DFT results

Within r2SCAN, Nb₂VW₃Mo₆ (Immm) is found to have a Fermi-level density of states of 0.44 per eV per atom. Interstitial H in In2Se3 (Imm2) (in the growth that favours it most) was studied in r2SCAN+rVV10 with HSE06 band edges, where its E_f(q = +1, E_F = E_VBM) equals 0.11 eV, its E_f(q = 0, E_F = E_VBM) equals 1.23 eV and its E_f(q = -1, E_F = E_VBM) equals 2.78 eV. Sc₂AgSn₄ (I4/mmm) was studied in r2SCAN, where its mean Bader effective charge Q_B of Sc equals 1.45 e, its mean Bader effective charge Q_B of Ag equals -0.45 e and its mean Bader effective charge Q_B of Sn equals -0.61 e. VCo₆Si (P4/mmm) was studied in r2SCAN, where its ρλ product along the least favorable axis equals 11.7 ×10⁻¹⁶ Ω m² and its spin polarization of the current equals -15 %. Cu2Mn2O7 (Fdd2) was studied in r2SCAN+U, where its on-site magnetic moment m_Cu equals -0.62 Bohr magnetons and its on-site magnetic moment m_Mn equals 1.59 Bohr magnetons. Within r2SCAN + spin-orbit coupling, Ti₄CoPd₃ (P4/mmm) is found to have a magneto-crystalline anisotropy energy density K_MCA of 0.069 MJ/m³, a magnetocrystalline anisotropy (MCA) of 0.017 meV per magnetic atom and a spin magnetization μ₀M of 0.09 T. The (001) surface of UCrO4 (P21/c) (10.7 Å film) was studied in PBEsol, where its largest on-site spin moment equals 2.268 Bohr magnetons. The (110) face of L10 VPt (t_film = 13.2 Å) was studied in BEEF-vdW, where its mean density of states in a window of roughly ±0.2 eV centred on E_F equals 1.087 states/eV per atom. Within HSE06, ZrGa₂In (P4/mmm) is found to have a lowest zone-centre optic mode frequency (negative when imaginary) of 116.2 1/cm. YMg15 (P-6m2) was studied in r2SCAN (remark: metallic, and in good metals electrons carry most of the heat), where its B/G equals 2.01, its longitudinal sound velocity equals 5.73 km s⁻¹, its sound velocity v_T (shear mode) equals 3.13 km s⁻¹, its Debye sound velocity v_D equals 3.49 km s⁻¹, its Debye temperature θ_D equals 363 K and its theoretical minimum κ_L equals 0.81 W/m·K. CrTiTe₄ (P2/m) was studied in r2SCAN+rVV10, where its ΔE_f equals -0.58 eV atom⁻¹. Within r2SCAN+D3(BJ), TiSTe (P-6m2) (on the lattice of MoSTe) (remark: doubtful) is found to have a magnetization M of 0.12 Bohr magnetons per atom. Within PBEsol, Rb2MoF6 (P-3m1) is found to have an average volume per atom of 16.4 A^3/atom. The (0001) surface of Zr4SnB2N2 (P-6m2) was studied in PBEsol, where its E_surf equals 1.90 J/m². YPd2GeSi (I4mm) was studied in r2SCAN, where its σ_abs/V for a small spherical nanoparticle in water at λ = 400–700 nm equals 25 μm²/μm³ and its σ_abs/V for a small spherical nanoparticle in water at λ = 700–1350 nm equals 6.2 μm²/μm³. Within r2SCAN, Sc₃MgN (P2₁/m) is found to have an abs(C_Q) for N of 0.172 MHz and a frequency of the uppermost N NQR line of 0.129 MHz.